Task: estimate the r2SCAN meta-GGA result for trigonal PbGe8Si3 in P3m1.
Answer: unit cell volume (Z = 1) 280.3 Å³